At the r2SCAN+rVV10 level, TbPSe4 in P-1 shows a volume of the unit cell (12 atoms) of 323.8 Å³.

At the optB88-vdW level, NbPd2 in Immm shows a cell volume V of 95.42 Å³ and a number of atoms in the cell of 6.